DFT results

Crystal, Space group, Functional, Second-order elastic constant C46 [GPa]
Ga2La3Pt4, No. 12, r²SCAN, -3.6